DFT results

We ran PBEsol on the Co-Pd-Sn compound CoPd3Sn4 (P-3m1) and found that its unit cell volume (Z = 1) is 151.1 Å³. We ran rVV10 on MoNbTe4 (P-6m2) and found that its unit cell volume (Z = 1) is 164.4 Å³. We ran r2SCAN on Na6CuF8 (sodium copper fluoride) (I4/mmm) and found that its unit cell volume is 383.4 Å³ and its number of atoms in the cell is 30. When Sr2Rh4ZnAs3 (strontium rhodium zinc arsenide) (P-4m2) is calculated with r2SCAN, the unit cell volume (Z = 1) is 184.6 Å³. When In2CuSb (indium copper antimonide) (Amm2) is calculated with PBEsol, the unit cell volume is 200.1 Å³ and the number of atoms in the cell is 8. We ran r2SCAN on Mn(OH)3·H2O (Pc) and found that its unit cell volume is 143.0 Å³, its number of formula units Z is 2 and its volume per atom is 7.150 Å³. When Ni2P2Se3S3 (P1) is calculated with r2SCAN+rVV10, the unit cell volume is 200.5 Å³, the number of formula units Z is 1 and the volume per atom is 20.05 Å³. We ran r2SCAN+D3(BJ)-ATM on C1 N2 Ti6 (P42/mnm) and found that its unit cell volume (Z = 2) is 223.7 Å³ and its volume per atom is 12.43 Å³.